First-principles data

hafnium palladium antimonide (HfPdSb) in Pnma, No. 62, dilute-limit Pt incorporation by r2SCAN (remark: it replaces Sb) => solution energy at the solubility limit 0.13 eV, solute-induced volume change -0.3 Å³ per solute atom
tantalum aluminum boride (Ta3AlB8) in P6/mmm, No. 191 by r2SCAN => modulus of rigidity 165 GPa, Young's modulus 411 GPa
AsH4P3Ra4 in R3m, No. 160 by r2SCAN (remark: without LO-TO splitting) => maximum zone-center phonon frequency (no LO-TO splitting) 2218 cm-1
intermetallic AgZn in Cmmm, No. 65 by r2SCAN => absorption cross section per unit volume of a small sphere in water from 400 to 700 nm 19 μm²/μm³, absorption cross section per unit volume of a small sphere in water from 700 to 1350 nm 1.5 μm²/μm³
iron palladium platinum telluride (Fe2PdPtTe8) in C2/m, No. 12 by r2SCAN (remark: doubtful: it includes the strain energy of another functional's geometry) => ΔE_f -0.16 eV/atom
PtS (platinum(II) sulfide) in P4_2/mmc, No. 131 by HSE06 => ΔE_f -0.62 eV/atom [lab value: formation enthalpy -81.6 kJ/mol (cooperite)]
intermetallic Cu9ZnAl2 in P4/mmm, No. 123 by r2SCAN => interband part of Im ε(ω) at a photon energy of 0.5 eV 58, interband part of Im ε(ω) at a photon energy of 0.75 eV 17, interband part of Im ε(ω) at a photon energy of 1 eV 7.1, interband part of Im ε(ω) at a photon energy of 1.25 eV 4.0, interband part of Im ε(ω) at a photon energy of 1.5 eV 2.5, interband part of Im ε(ω) at a photon energy of 2 eV 2.0
CdCu2GeSe2Te2 in Fmm2, No. 42 by r2SCAN => DOS within ~0.4 eV of E_F 0.102 states/eV per atom
Ba2CoRuO6 in I4/mmm by r²SCAN+U => Ru–O nearest-neighbor distance 1.94 Å, Co–O nearest-neighbor distance 1.98 Å, Ba–O nearest-neighbor distance 2.83 Å
glassy Si0.81Y0.19O0.316N1.059 by r²SCAN with HSE06's shift (remark: a learned potential made the glass) => calculated Tauc gap energy E_T 4.207 eV, optical constant n at 633 nm 2.035
Ag5CrGa5Mn4Te15 in Cm, No. 8 by HSE06 => calculated minimum direct band gap 0.91 eV, density 5.41 g/cm^3
hafnium titanium carbide (Hf2Ti2C3) in C2/m, No. 12 by r2SCAN => atomic volume 12.8 Å³ per atom
TlBiTe2 in R-3m, Te on Bi's site by r²SCAN+rVV10 with HSE06 band edges (remark: further charges may be stable) => (+1/−1) thermodynamic transition level above the valence band edge 0.56 eV, (+1/−1) thermodynamic transition level below the conduction band edge 0.10 eV
La2Pd4AuGe3 in P-4m2 by r2SCAN => atomic volume 19.9 Å³ per atom
CdTe (cadmium telluride), silicon hopping between interstitial positions, q=+2 by RPA+ on HSE06's orbitals (remark: this method missed its lab check) => three-dimensional diffusion barrier 0.69 eV
RbGeCl3 (rubidium germanium chloride) in P2_1/m, No. 11 by r²SCAN+rVV10 => convex hull distance ΔE_hull 0.0 meV atom⁻¹, cohesive energy per atom 3.33 eV/atom, density 2.97 g/cm^3